Ag$_{3}$Hg$_{2}$In$_{3}$Te$_{8}$ (P-4) was studied in G0W0 with the Wannier-Mott model (from r2SCAN) (remark: with the binding by the Wannier-Mott model), where its calculated E$_{g}$^opt (G0W0+BSE) equals 0.52 eV and its lowest G₀W₀-BSE excitation energy at Q = 0 equals 0.52 eV.